DFT results

[HSE06] Li3CaCrN3 (R-3): magnitude of the largest Cr magnetic moment within atomic spheres = 0.65 μB